At the r²SCAN level, rhombohedral VTaAg2O6 [R3] shows a total magnetic moment of 0.00 μB per formula unit.

According to HSE, columbite magnesium metaniobate has a net magnetic moment of 0.00 μB per formula unit.